r2SCAN+rVV10 predicts that triclinic Cl3F4Pb (P-1, #2) has a cell volume of 318.4 Å³ and a number of atoms in the cell of 16. WC gives monoclinic Al2As3Ga2P (Pm, #6) a unit cell volume of 180.5 Å³ and a number of formula units Z of 1. CHGNet 0.3.0 (machine-learned potential) gives fcc platinum a cell volume (4 atoms) of 62.87 Å³. GGA-PBE gives Ca5La2C (R-3m) a conventional cell volume (hexagonal axes) of 871.0 Å³, a number of atoms in the cell of 24 and a volume per atom of 36.29 Å³. HSE gives SrLaTa2O3N3 (R32) a conventional cell volume (hexagonal axes, 30 atoms) of 392.7 Å³. r²SCAN gives Cd3Se2Te (P2/m) a unit-cell volume of 299.3 Å³, a number of atoms in the cell of 12 and a volume per atom of 24.94 Å³. r2SCAN+rVV10 predicts that orthorhombic BrF2Mo (Immm, #71) has a volume of the conventional unit cell (16 atoms) of 323.4 Å³ and a volume per atom of 20.21 Å³. r²SCAN predicts that cubic AlGeLi2 (Fm-3m, #225) has a volume of the unit cell (16 atoms) of 241.6 Å³ and a volume per atom of 15.10 Å³.